First-principles data

Task: estimate the r2SCAN+rVV10 result for Fm-3m Ir(110) on P42/nmc Nb4O5(100).
Answer: work of separation per unit area 4.92 J/m², shortest nearest-neighbor distance across the interface 2.39 Å and contact potential difference V_CPD 0.75 eV

Task: estimate the DFT-r2SCAN result for RhNa2KH6 (P-3m1).
Answer: absolute value of eQV_zz/h at the sodium nucleus 3.82 MHz, max. NQR freq. (Na) 1.91 MHz, principal EFG component V_zz at the Rh site 2.22 ×10²¹ V/m², electric field gradient asymmetry η at the rhodium nucleus 0.00, principal EFG component V_zz at the H site 1.02 ×10²¹ V/m² and electric field gradient asymmetry η at the hydrogen nucleus 0.18

Task: estimate the DFT-r2SCAN result for Co3Mn (I4/mmm).
Answer: plasma energy ħω_p 5.99 eV, Fermi velocity v_F (rms) 5.18 ×10⁵ m/s, ρλ 9.45 ×10⁻¹⁶ Ω m², ħω_p,min 5.85 eV, largest principal value of ω_p 6.05 eV and resistivity × MFP along the best axis 8.43 ×10⁻¹⁶ Ω m²

Q: What does a dielectric-dependent hybrid + SOC give for β-In0.25Ga1.75O3/β-Al1.25In0.5Ga0.25O3 on β-Al0.25In0.25Ga1.5O3(010) (remark: this method failed a lab check: barrier for holes)?
A: The valence band offset ΔE_v (positive if lower in β-Al1.25In0.5Ga0.25O3) is 0.102 eV.

Task: estimate the DFT-HSE06 result for Nb3Ta2Zr(110) surface (P4/mmm) (4.7 Å thick film) (remark: doubtful: it includes the strain energy of another functional's geometry).
Answer: E_surf 2.15 J/m²

Q: What does PET-OMat-S (machine-learned potential) give for ordered CdSnP1.5Sb0.5 (C2)?
A: The lowest optical-branch frequency at the BZ center (negative for an imaginary mode) is 47.27 cm-1.

Q: What does DFT-HSE06 give for MoMgCa2O6 (P21/c)?
A: The calculated minimum vertical gap between the valence and conduction bands is 4.02 eV and the calculated E_g (with SOC) is 3.93 eV.

Task: estimate the DFT (LDA) result for Co5Ru4 (I4/mmm) (remark: doubtful: it includes the strain energy of another functional's geometry).
Answer: formation enthalpy 0.20 eV atom⁻¹

Q: What does DFT-r2SCAN give for V5Si (Cmmm)?
A: The electronic DOS in a window of about ±0.2 eV centered on the Fermi energy is 0.839 states/eV per atom.

Task: estimate the r2SCAN+rVV10 result for B3AsP2 (Imm2).
Answer: volumetric mass density 3.82 g/cm3, energy relative to competing phases 10 meV atom⁻¹ and crystal binding energy relative to isolated atoms 5.21 eV atom⁻¹

Task: estimate the DFT-r2SCAN result for ZrSr3Si2O9 (P21/c).
Answer: effective mass of electrons 2.00 m₀

Q: What does DFT-r2SCAN give for InCu6 (R-3)?
A: The 11 component of the elastic stiffness tensor in Voigt notation is 219 GPa, the 12 component of the elastic stiffness tensor in Voigt notation is 106 GPa, the 13 component of the elastic stiffness tensor in Voigt notation is 82.4 GPa, the 33 component of the elastic stiffness tensor in Voigt notation is 233 GPa, the 44 component of the elastic stiffness tensor in Voigt notation is 28.4 GPa and the 14 component of the elastic stiffness tensor in Voigt notation is 17.6 GPa.